Computed values

Calculations on ZrSiSb2 [Pm] with r²SCAN yield a volume of the conventional unit cell of 89.92 Å³, a number of atoms in the cell of 4 and a volume per atom of 22.48 Å³.
With r²SCAN, we obtain for KPtSe [P-6m2] a volume of the unit cell of 77.28 Å³ and a number of atoms in the cell of 3.
With HSE12+SOC, we obtain for In4NP3 [Amm2] a volume of the conventional unit cell of 362.8 Å³ and a number of formula units Z of 2.
Calculations on antifluorite diberyllium carbide with PBE yield a unit-cell volume of 81.12 Å³ and a number of formula units Z of 4.
Calculations on NaSc2NbO6 [R3] with MACE-MPA-0 (machine-learned potential) yield a volume of the unit cell (hexagonal axes) of 375.3 Å³ and a number of atoms in the cell of 30.
Calculations on CaLaIr3Rh [R-3m] with PBEsol yield a cell volume (hexagonal axes) of 649.1 Å³ and a number of atoms in the cell of 36.
With r²SCAN, we obtain for Mg6Se5S [C2/m] a volume of the unit cell of 480.2 Å³ and a number of atoms in the cell of 24.
With r²SCAN+SOC, we obtain for Ba4Cu3Au [P-6m2] a unit cell volume of 296.8 Å³ and a number of formula units Z of 1.